Computed values

r2SCAN+rVV10+SOC predicts that zinc telluride [P4/nmm] has a volume of the conventional unit cell (Z = 2) of 110.3 Å³.